DFT results

the a-SiO2/a-HfO2 interface with Po–Lu oxide interlayer (cation ratio 75:25) was studied in r²SCAN (remark: a learned potential made the glass), where its added thickness equals 2.98 Å and its energy per cation from its crystalline oxide equals -0.031 eV.